DFT results

Within r2SCAN with HSE06's shift, glassy Ge0.42Te0.22Se0.12S0.24 (remark: a learned potential made the glass) is found to have a refractive index at 1550 nm of 3.352.